compound	space group	case	functional	result	measured
CdHgZn3Te5(11-20) surface	R3m, #160	6.6 Å thin film	HISS	theoretical smallest direct gap 2.443 eV	-
MgO	P63/m, #176	-	GW (G₀W₀@HSE06)	theoretical smallest direct gap 6.252 eV	MgO (Fm-3m): band gap = 7.77 eV
GaAl3PAs3	Amm2, #38	+1.5% (001) biaxial strain	DFT-HSE06	theoretical smallest direct gap 1.841 eV	-
TiPt2S6	R-3, #148	at a pressure of 3 GPa	HSE06+D3	theoretical smallest direct gap 1.569 eV; hole mass (harmonic mean over directions) 0.656 m_e	-